Calculated properties

r2SCAN+rVV10 predicts that amorphous C:H (10 at.% H, ρ = 2.588 g/cm³) (remark: a learned potential made the glass) has a vibrational contribution to the entropy at 300 K of 0.545 k_B per atom and an energy of zero-point motion of 184 meV atom⁻¹.